CrRu2Sn (R-3m), Fe substituting for Cr, 1 in 8
functional: r2SCAN meta-GGA
near-EF spin polarization: 15.37 %
total spin magnetic moment of the cell: 2.48 μB
largest local magnetic moment (spin contribution): 3.436 μB

GaAlFe4Ti2 (Pmma), periodic 2/2 multilayer
functional: DFT (PBEsol)
remark: doubtful
near-EF spin polarization: -29.27 %

Co2AgCu (I4/mmm), (100) surface, 3.6 Å film
functional: DFT (PBEsol)
remark: doubtful
near-EF spin polarization: -62.91 %

Co4Y2Si3P (P4mm), neutral missing Y atom (next to 8 Co, 4 P and 4 Si), supercell size: 40 atoms
functional: DFT (PBEsol)
remark: doubtful: the average over energy may be far from the value at the Fermi level itself, and can even change the other way
near-EF spin polarization: 3.37 %